Crystal & Symmetry & System & Functional & Remark & Result & measured \\
\hline
Cu6SnWS8 & F-43m & Sm on Cu's site & r2SCAN with HSE06 band edges & further charges may be stable & number of unpaired spins in the +2 charge state (4f electrons not counted) 0.00; number of unpaired spins in the +1 charge state (4f electrons not counted) 1; number of unpaired spins in the 0 charge state (4f electrons not counted) 0.00 & - \\
tetragonal Si3Ge (210) [diamond structure (310)] with a tetragonal GeO2 (100) overlayer & - & - & r2SCAN+rVV10 with HSE06 band edges & - & band offset VBM(film) − VBM(substrate) -3.88 eV; band offset CBM(film) − CBM(substrate) -0.95 eV & - \\
wulfenite (PbMoO4) & I41/a & - & PET-OMAD, Reuss's bound at 300 K, on a structure that the potential relaxed and DFT didn't & - & bulk modulus K 64 GPa & bulk modulus 71 GPa (from elastic constants) \\
monoclinic Cu4MnTe4 & C2/m, #12 & - & r2SCAN+U & - & bulk modulus K 46 GPa & - \\